Calculated properties

Er2Ni3B6 (Cmmm) | r2SCAN | unit cell volume 225.5 Å³ | number of formula units Z 2
B2Al3P2As3 (Imm2) | revTPSS | unit cell volume (Z = 2) 362.5 Å³